First-principles data

formula & space group & functional & result \\
\hline
TmIn & Pm3̄m & DFT-r2SCAN & avg. Bader charge (Tm) 1.29 e; avg. Bader charge (In) -1.29 e \\
CsLiNp₂Te₄ & Cmcm & r2SCAN+rVV10 & avg. Bader charge (Cs) 0.76 e; avg. Bader charge (Li) 0.87 e; avg. Bader charge (Np) 1.68 e; avg. Bader charge (Te) -1.25 e \\
NiCrSe₄ & P2/m & r2SCAN+rVV10 & avg. Bader charge (Ni) 0.49 e; avg. Bader charge (Cr) 1.20 e; avg. Bader charge (Se) -0.42 e \\
LaCuAl11 & C2/m & DFT-r2SCAN & avg. Bader charge (La) 1.28 e; avg. Bader charge (Cu) -1.43 e; avg. Bader charge (Al) 0.01 e \\
ScCuGe2 & Cmcm & DFT-r2SCAN & avg. Bader charge (Sc) 1.56 e; avg. Bader charge (Cu) -0.40 e; avg. Bader charge (Ge) -0.58 e \\
RbZrP2Se7 & C2 & r2SCAN+rVV10 & avg. Bader charge (Rb) 0.86 e; avg. Bader charge (Zr) 1.92 e; avg. Bader charge (P) 0.49 e; avg. Bader charge (Se) -0.54 e \\
La₂AuZn₇ & P4̄m2 & DFT-r2SCAN & avg. Bader charge (La) 1.54 e; avg. Bader charge (Au) -1.06 e; avg. Bader charge (Zn) -0.29 e \\
MoCrRh₂ & I4/mmm & DFT-r2SCAN & avg. Bader charge (Mo) 0.67 e; avg. Bader charge (Cr) 0.79 e; avg. Bader charge (Rh) -0.73 e \\